First-principles data

Task: estimate the r²SCAN result for FeGa₂Ge (Cmcm).
Answer: magnetic moment 0.00 μB per formula unit

Task: estimate the r²SCAN+rVV10 result for Nb₅MoSb₄Te₁₀ (Fmm2) (remark: the magnetic order is undecided).
Answer: total spin moment 0.97 μB/formula unit

Task: estimate the r²SCAN result for CrRh8 (I4/mmm).
Answer: total magnetic moment 0.26 μB/formula unit

Task: estimate the GGA-PBE result for Ni4MnFe3 (I4/mmm).
Answer: magnetic moment 13.83 μB/formula unit

Task: estimate the r²SCAN result for ScGe₃Te (P3̄m1).
Answer: magnetic moment 0.00 μB per formula unit

Q: What does r²SCAN give for Rh₃Cu₂ (R3̄m) (remark: the magnetic order is undecided)?
A: The total magnetic moment is 0.3 μB/formula unit.

Q: What does LDA+U give for Na₃UO₄ (I4/mmm) (remark: other calculations of this phase find no net moment)?
A: The net magnetic moment is 1.00 μB per formula unit.

Q: What does GGA-PBEsol give for LaScSi (I4/mmm)?
A: The total magnetic moment per formula unit is 0.00 μB.

Task: estimate the r²SCAN+rVV10 result for Ni₂SbP (Pmma).
Answer: total magnetic moment 0.00 μB per formula unit

Task: estimate the AM05 result for SmRh₂ (Fd3̄m) (remark: 4f moments left out).
Answer: total spin moment per formula unit 0.00 μB

Q: What does r²SCAN give for CrFe₂Ni (I4/mmm)?
A: The total magnetic moment is 2.55 μB per formula unit.

Task: estimate the rSCAN result for Li2MgMn3O8 (R-3m) (remark: other calculations of this phase find no net moment).
Answer: magnetic moment 9.00 μB/formula unit